DFT results

crystal & symmetry & method & result \\
\hline
As1 Ru1 Ta1 & P-6m2 & DFT (r2SCAN) & mean Bader atomic volume of tantalum 13.6 Å3; mean Bader atomic volume of ruthenium 16.3 Å3; mean Bader atomic volume of arsenic 15.7 Å3 \\
Ca2 Ni2 Si1 & Immm & DFT (r2SCAN) & mean Bader atomic volume of calcium 14.2 Å3; mean Bader atomic volume of nickel 20.9 Å3; mean Bader atomic volume of silicon 23.1 Å3 \\